Calculated properties

DFT (r2SCAN) run on rhombohedral Ga3O3(PO4) (R3m) finished: static ε_r = 8.8
r2SCAN+U and PBEsol+U run on monoclinic barium titanium molybdenum oxide (Ba3TiMo2O9) (C2) finished: static ε_r = 37.2
r2SCAN and r2SCAN+rVV10 run on orthorhombic Cd2ZnSe2S (Cmc21) finished: static ε_r = 9.4
DFT (PBEsol) run on rhombohedral CsKGaInCl6 (R3) finished: static ε_r = 14.9